PtIn<sub>16</sub>Sn<sub>15</sub>O<sub>56</sub> (space group No. 166) by HSE06 => theoretical band gap including spin-orbit coupling 1.98 eV
Yb2NiPdSb2 (space group P-4m2), on the lattice of Yb2PdPtSb2 by mBEEF (remark: 4f moments left out) => density of states N(E) averaged over approximately E<sub>F</sub> ± 0.2 eV 0.733 states/eV per atom, maximum site-projected spin moment 0.000 μB
Sc<sub>3</sub>Rh<sub>2</sub>Sn (space group No. 123) by r2SCAN => small-sphere absorption in water over the 400–700 nm range 16 μm²/μm³, small-sphere absorption in water over the 700–1350 nm range 5.2 μm²/μm³
Mg<sub>2</sub>AlSi<sub>2</sub> (space group No. 71) by PBEsol (remark: without LO-TO splitting) => highest-frequency Γ mode without LO–TO splitting 435 cm^-1
MgCd<sub>5</sub>S<sub>2</sub>Te<sub>4</sub> (space group No. 156) by PET-MAD-S 1.6 (machine-learned potential) => formation energy per atom -0.72 eV per atom
La10Ga3Ge3 (space group P-62m) by r2SCAN => density 6.03 g/cm^3
LaPdSb (space group No. 186) by r2SCAN => formation energy per atom -1.27 eV per atom
Hf4Ru3Pd (space group Pmmm) by r2SCAN => ε′(633 nm) 2.4, imaginary relative permittivity (2nk) at 633 nm 16